DFT results

With HSE06+SOC, we obtain for orthorhombic PtPdS2 in Pmmm, #47 a S_a (undoped, 600 K) of -95 uV/K, a S_a (undoped, 900 K) of -1 uV/K, an intrinsic b-axis thermopower at 600 K of -290 uV/K, an intrinsic b-axis thermopower at 900 K of -242 uV/K, a Seebeck coefficient along c at zero doping and T = 600 K of -260 uV/K and a Seebeck coefficient along c at zero doping and T = 900 K of -193 uV/K.